First-principles data

When PuSr<sub>3</sub>O<sub>6</sub> (R-3) is calculated with DFT (r2SCAN), the bulk modulus is 91 GPa.
We ran r2SCAN+rVV10 on Al2TeSe (R3m) and found that its bulk modulus is 28 GPa.
In the lab, CaCO3 (R-3c) shows a bulk modulus of 73.3 GPa (calcite, single crystal, 298 K, adiabatic). When calcite (CaCO<sub>3</sub>) is calculated with r2SCAN+rVV10, the bulk modulus is 87 GPa.
When BiLiS<sub>2</sub> (P3m1) is calculated with DFT (r2SCAN), the bulk modulus is 44 GPa.
We ran DFT (r2SCAN) on Zr<sub>4</sub>BN<sub>3</sub> (Pm-3m) and found that its bulk modulus is 234 GPa.
We ran DFT (r2SCAN) on GaNi<sub>4</sub>La<sub>2</sub>P<sub>3</sub> (P-4m2) and found that its bulk modulus is 135 GPa.
When PuNpNa<sub>2</sub>N<sub>4</sub> (P2/m) is calculated with DFT (r2SCAN), the bulk modulus is 96 GPa.
When AlCa<sub>2</sub>Ba (P4mm) is calculated with DFT (r2SCAN), the bulk modulus is 20 GPa.
When AlZnON (Pmn2<sub>1</sub>) is calculated with r2SCAN+rVV10, the bulk modulus is 182 GPa.
When In<sub>6</sub>MgCa<sub>2</sub> (P-3m1) is calculated with DFT (r2SCAN), the bulk modulus is 44 GPa.
We ran DFT (r2SCAN) on Y3GaN (Cmcm) and found that its bulk modulus is 86 GPa.
When CrP<sub>4</sub>O<sub>12</sub> (P-1) is calculated with r2SCAN+U, the bulk modulus is 32 GPa.